{"formula": "VWO₄", "sg": "P1̄", "xc": "r2SCAN+U shifted to the HSE06 gap", "computed absorption onset energy minus bandgap [eV]": 0.14, "lowest photon energy with direct absorption coefficient α_dir ≥ 10 μm⁻¹ [eV]": 1.83, "absorption coefficient at 589 nm from direct transitions [per μm]": 8.3, "theoretical maximum power conversion efficiency of a 0.5 μm thick solar cell from direct absorption [%]": 29.7}
{"formula": "Tl₂CeScTe₄", "sg": "P2/m", "xc": "r2SCAN+rVV10 shifted to the HSE06 gap", "computed absorption onset energy minus bandgap [eV]": 0.88, "lowest photon energy with direct absorption coefficient α_dir ≥ 10 μm⁻¹ [eV]": 2.27, "absorption coefficient at 589 nm from direct transitions [per μm]": 6.7, "theoretical maximum power conversion efficiency of a 0.5 μm thick solar cell from direct absorption [%]": 13.4}
{"formula": "BaCa₂PtO₅", "sg": "Immm", "xc": "r2SCAN shifted to the HSE06 gap", "computed absorption onset energy minus bandgap [eV]": 1.28, "lowest photon energy with direct absorption coefficient α_dir ≥ 10 μm⁻¹ [eV]": 3.71, "absorption coefficient at 589 nm from direct transitions [per μm]": 0.00, "theoretical maximum power conversion efficiency of a 0.5 μm thick solar cell from direct absorption [%]": 5.0}
{"formula": "KCo(SO₄)₂", "sg": "C2/m", "xc": "r2SCAN+U shifted to the HSE06 gap", "computed absorption onset energy minus bandgap [eV]": 0.10, "lowest photon energy with direct absorption coefficient α_dir ≥ 10 μm⁻¹ [eV]": 2.71, "absorption coefficient at 589 nm from direct transitions [per μm]": 0.00, "theoretical maximum power conversion efficiency of a 0.5 μm thick solar cell from direct absorption [%]": 11.1}
{"formula": "Tl2HgSnTe4", "sg": "I-42m", "xc": "r2SCAN+rVV10 shifted to the HSE06 gap", "computed absorption onset energy minus bandgap [eV]": 0.56, "lowest photon energy with direct absorption coefficient α_dir ≥ 10 μm⁻¹ [eV]": 1.63, "absorption coefficient at 589 nm from direct transitions [per μm]": 27, "theoretical maximum power conversion efficiency of a 0.5 μm thick solar cell from direct absorption [%]": 8.5}
{"formula": "Rb₂PoI₆", "sg": "I4/m", "xc": "r2SCAN shifted to the HSE06 gap + spin-orbit coupling", "computed absorption onset energy minus bandgap [eV]": 0.14, "lowest photon energy with direct absorption coefficient α_dir ≥ 10 μm⁻¹ [eV]": 1.91, "absorption coefficient at 589 nm from direct transitions [per μm]": 36, "theoretical maximum power conversion efficiency of a 0.5 μm thick solar cell from direct absorption [%]": 25.5}
{"formula": "Cs₂TaI₂Br₄", "sg": "I4/mmm", "xc": "r2SCAN+rVV10 shifted to the HSE06 gap", "computed absorption onset energy minus bandgap [eV]": 0.51, "lowest photon energy with direct absorption coefficient α_dir ≥ 10 μm⁻¹ [eV]": 1.48, "absorption coefficient at 589 nm from direct transitions [per μm]": 0.00, "theoretical maximum power conversion efficiency of a 0.5 μm thick solar cell from direct absorption [%]": 7.7}
{"formula": "RbCuTe", "sg": "P-6m2", "xc": "r2SCAN+rVV10 shifted to the HSE06 gap", "computed absorption onset energy minus bandgap [eV]": 0.13, "theoretical maximum power conversion efficiency of a 0.5 μm thick solar cell from direct absorption [%]": 26.4}
{"formula": "Gd₆PoO₁₂", "sg": "R3̄", "xc": "r2SCAN shifted to the HSE06 gap", "computed absorption onset energy minus bandgap [eV]": 0.19, "lowest photon energy with direct absorption coefficient α_dir ≥ 10 μm⁻¹ [eV]": 3.82, "absorption coefficient at 589 nm from direct transitions [per μm]": 0.00, "theoretical maximum power conversion efficiency of a 0.5 μm thick solar cell from direct absorption [%]": 6.8}
{"formula": "SrBeHf₂N₄", "sg": "Cmcm", "xc": "r2SCAN shifted to the HSE06 gap", "computed absorption onset energy minus bandgap [eV]": 0.84, "lowest photon energy with direct absorption coefficient α_dir ≥ 10 μm⁻¹ [eV]": 3.07, "absorption coefficient at 589 nm from direct transitions [per μm]": 0.033, "theoretical maximum power conversion efficiency of a 0.5 μm thick solar cell from direct absorption [%]": 9.2}
{"formula": "InAlSe₂", "sg": "P1̄", "xc": "r2SCAN+rVV10 shifted to the HSE06 gap", "computed absorption onset energy minus bandgap [eV]": 0.52, "lowest photon energy with direct absorption coefficient α_dir ≥ 10 μm⁻¹ [eV]": 2.21, "absorption coefficient at 589 nm from direct transitions [per μm]": 9.5, "theoretical maximum power conversion efficiency of a 0.5 μm thick solar cell from direct absorption [%]": 17.9}
{"formula": "Cs₂USeBr₅", "sg": "I4mm", "xc": "r2SCAN+U shifted to the HSE06 gap", "computed absorption onset energy minus bandgap [eV]": 0.15, "lowest photon energy with direct absorption coefficient α_dir ≥ 10 μm⁻¹ [eV]": 2.76, "absorption coefficient at 589 nm from direct transitions [per μm]": 0.00, "theoretical maximum power conversion efficiency of a 0.5 μm thick solar cell from direct absorption [%]": 12.7}
{"formula": "ZnGaON", "sg": "Pmc2₁", "xc": "r2SCAN shifted to the HSE06 gap", "computed absorption onset energy minus bandgap [eV]": 0.21, "lowest photon energy with direct absorption coefficient α_dir ≥ 10 μm⁻¹ [eV]": 3.46, "absorption coefficient at 589 nm from direct transitions [per μm]": 1.5, "theoretical maximum power conversion efficiency of a 0.5 μm thick solar cell from direct absorption [%]": 18.7}
{"formula": "Tl2PdI2Cl4", "sg": "C2/m", "xc": "r2SCAN+rVV10 shifted to the HSE06 gap", "computed absorption onset energy minus bandgap [eV]": 0.02, "lowest photon energy with direct absorption coefficient α_dir ≥ 10 μm⁻¹ [eV]": 1.22, "theoretical maximum power conversion efficiency of a 0.5 μm thick solar cell from direct absorption [%]": 32.9}
{"formula": "Na₆SbP", "sg": "P6̄m2", "xc": "r2SCAN+rVV10 shifted to the HSE06 gap", "computed absorption onset energy minus bandgap [eV]": 0.17, "lowest photon energy with direct absorption coefficient α_dir ≥ 10 μm⁻¹ [eV]": 2.28, "absorption coefficient at 589 nm from direct transitions [per μm]": 7.3, "theoretical maximum power conversion efficiency of a 0.5 μm thick solar cell from direct absorption [%]": 24.9}
{"formula": "In₄IBrCl₂", "sg": "P2/m", "xc": "r2SCAN+rVV10 shifted to the HSE06 gap", "computed absorption onset energy minus bandgap [eV]": 0.21, "lowest photon energy with direct absorption coefficient α_dir ≥ 10 μm⁻¹ [eV]": 2.84, "absorption coefficient at 589 nm from direct transitions [per μm]": 5.4, "theoretical maximum power conversion efficiency of a 0.5 μm thick solar cell from direct absorption [%]": 27.5}
{"formula": "BaFeAtO6", "sg": "P312", "xc": "r2SCAN+U shifted to the HSE06 gap", "computed absorption onset energy minus bandgap [eV]": 0.34, "lowest photon energy with direct absorption coefficient α_dir ≥ 10 μm⁻¹ [eV]": 3.53, "absorption coefficient at 589 nm from direct transitions [per μm]": 0.17, "theoretical maximum power conversion efficiency of a 0.5 μm thick solar cell from direct absorption [%]": 13.1}
{"formula": "K₂PdBr₄", "sg": "P4/mmm", "xc": "r2SCAN+rVV10 shifted to the HSE06 gap", "computed absorption onset energy minus bandgap [eV]": 0.99, "lowest photon energy with direct absorption coefficient α_dir ≥ 10 μm⁻¹ [eV]": 3.86, "absorption coefficient at 589 nm from direct transitions [per μm]": 0.00, "theoretical maximum power conversion efficiency of a 0.5 μm thick solar cell from direct absorption [%]": 1.6}
{"formula": "Ba4BiSbO", "sg": "I4mm", "xc": "r2SCAN shifted to the HSE06 gap + spin-orbit coupling", "computed absorption onset energy minus bandgap [eV]": 0.10, "lowest photon energy with direct absorption coefficient α_dir ≥ 10 μm⁻¹ [eV]": 1.88, "absorption coefficient at 589 nm from direct transitions [per μm]": 16, "theoretical maximum power conversion efficiency of a 0.5 μm thick solar cell from direct absorption [%]": 22.5}
{"formula": "ScInTeSe", "sg": "R3m", "xc": "r2SCAN+rVV10 shifted to the HSE06 gap", "computed absorption onset energy minus bandgap [eV]": 1.60, "lowest photon energy with direct absorption coefficient α_dir ≥ 10 μm⁻¹ [eV]": 2.33, "absorption coefficient at 589 nm from direct transitions [per μm]": 2.2, "theoretical maximum power conversion efficiency of a 0.5 μm thick solar cell from direct absorption [%]": 0.8}
{"formula": "Co₆OF₁₁", "sg": "Amm2", "xc": "r2SCAN+U shifted to the HSE06 gap", "computed absorption onset energy minus bandgap [eV]": 0.25, "lowest photon energy with direct absorption coefficient α_dir ≥ 10 μm⁻¹ [eV]": 2.93, "absorption coefficient at 589 nm from direct transitions [per μm]": 0.00, "theoretical maximum power conversion efficiency of a 0.5 μm thick solar cell from direct absorption [%]": 11.0}
{"formula": "GaAlSb₂", "sg": "I4̄2d", "xc": "r2SCAN+rVV10 shifted to the HSE06 gap", "computed absorption onset energy minus bandgap [eV]": 0.23, "lowest photon energy with direct absorption coefficient α_dir ≥ 10 μm⁻¹ [eV]": 2.30, "absorption coefficient at 589 nm from direct transitions [per μm]": 3.9, "theoretical maximum power conversion efficiency of a 0.5 μm thick solar cell from direct absorption [%]": 24.0}
{"formula": "NaAg₅Cl₁₂", "sg": "P1̄", "xc": "r2SCAN+rVV10 shifted to the HSE06 gap", "computed absorption onset energy minus bandgap [eV]": 0.02, "lowest photon energy with direct absorption coefficient α_dir ≥ 10 μm⁻¹ [eV]": 0.68, "absorption coefficient at 589 nm from direct transitions [per μm]": 16, "theoretical maximum power conversion efficiency of a 0.5 μm thick solar cell from direct absorption [%]": 21.3}
{"formula": "Mn₇F₁₈", "sg": "P1̄", "xc": "r2SCAN+U shifted to the HSE06 gap", "computed absorption onset energy minus bandgap [eV]": 0.15, "lowest photon energy with direct absorption coefficient α_dir ≥ 10 μm⁻¹ [eV]": 0.76, "absorption coefficient at 589 nm from direct transitions [per μm]": 12, "theoretical maximum power conversion efficiency of a 0.5 μm thick solar cell from direct absorption [%]": 16.1}
{"formula": "C30H26Cu3N4O10", "sg": "P-1", "xc": "r2SCAN+rVV10 shifted to the HSE06 gap", "computed absorption onset energy minus bandgap [eV]": 0.10, "lowest photon energy with direct absorption coefficient α_dir ≥ 10 μm⁻¹ [eV]": 2.86, "absorption coefficient at 589 nm from direct transitions [per μm]": 0.00, "theoretical maximum power conversion efficiency of a 0.5 μm thick solar cell from direct absorption [%]": 16.2}
{"formula": "C₁₂H₁₄I₂N₂", "sg": "P2₁/c", "xc": "r2SCAN+rVV10 shifted to the HSE06 gap", "computed absorption onset energy minus bandgap [eV]": 0.04, "lowest photon energy with direct absorption coefficient α_dir ≥ 10 μm⁻¹ [eV]": 2.11, "absorption coefficient at 589 nm from direct transitions [per μm]": 8.9, "theoretical maximum power conversion efficiency of a 0.5 μm thick solar cell from direct absorption [%]": 16.9}
{"formula": "LiTlMoF₆", "sg": "C2", "xc": "r2SCAN+U shifted to the HSE06 gap", "computed absorption onset energy minus bandgap [eV]": 0.07, "lowest photon energy with direct absorption coefficient α_dir ≥ 10 μm⁻¹ [eV]": 5.87, "absorption coefficient at 589 nm from direct transitions [per μm]": 0.00, "theoretical maximum power conversion efficiency of a 0.5 μm thick solar cell from direct absorption [%]": 4.1}
{"formula": "CaTiSn(PO₄)₃", "sg": "R3c", "xc": "r2SCAN+U shifted to the HSE06 gap", "computed absorption onset energy minus bandgap [eV]": 0.43, "lowest photon energy with direct absorption coefficient α_dir ≥ 10 μm⁻¹ [eV]": 5.87, "absorption coefficient at 589 nm from direct transitions [per μm]": 0.00, "theoretical maximum power conversion efficiency of a 0.5 μm thick solar cell from direct absorption [%]": 2.5}
{"formula": "CeRhSi", "sg": "Pnma", "xc": "r2SCAN shifted to the HSE06 gap", "computed absorption onset energy minus bandgap [eV]": 0.08, "lowest photon energy with direct absorption coefficient α_dir ≥ 10 μm⁻¹ [eV]": 0.40, "absorption coefficient at 589 nm from direct transitions [per μm]": 60, "theoretical maximum power conversion efficiency of a 0.5 μm thick solar cell from direct absorption [%]": 4.0}
{"formula": "Na₃AlF₇", "sg": "P1̄", "xc": "r2SCAN shifted to the HSE06 gap", "computed absorption onset energy minus bandgap [eV]": 0.08, "lowest photon energy with direct absorption coefficient α_dir ≥ 10 μm⁻¹ [eV]": 3.46, "absorption coefficient at 589 nm from direct transitions [per μm]": 0.00, "theoretical maximum power conversion efficiency of a 0.5 μm thick solar cell from direct absorption [%]": 1.4}
{"formula": "Cs4Cd2PbSn", "sg": "Amm2", "xc": "r2SCAN shifted to the HSE06 gap", "computed absorption onset energy minus bandgap [eV]": 0.37, "lowest photon energy with direct absorption coefficient α_dir ≥ 10 μm⁻¹ [eV]": 1.51, "absorption coefficient at 589 nm from direct transitions [per μm]": 49, "theoretical maximum power conversion efficiency of a 0.5 μm thick solar cell from direct absorption [%]": 16.9}
{"formula": "C₇H₄CuN₄O₃", "sg": "P1̄", "xc": "r2SCAN+rVV10 shifted to the HSE06 gap", "computed absorption onset energy minus bandgap [eV]": 0.05, "lowest photon energy with direct absorption coefficient α_dir ≥ 10 μm⁻¹ [eV]": 5.06, "absorption coefficient at 589 nm from direct transitions [per μm]": 0.00, "theoretical maximum power conversion efficiency of a 0.5 μm thick solar cell from direct absorption [%]": 8.8}